Calculated properties

## Ca2AlGe2 [P4/mbm]
r2SCAN results
theoretical density: 3.76 g/cm3
cohesive energy Ec: 3.68 eV/atom
D(EF): 0.411 per eV per atom

## ordered Mg0.5Zn0.5O [R3m], (0001) in-plane biaxial strain of +0.75%
PBEsol results
V/N: 11.9 A^3/atom

## Pb3W2Tc2O13 [Cm]
r2SCAN+U results
theoretical density: 8.09 g/cm3

## MoPBr [P63mc], two-dimensional (2D) nanosheet, 1-layer
PET-MAD-S 1.6+D3(BJ) (machine-learned potential) results
energy of cleavage: 0.56 J/m²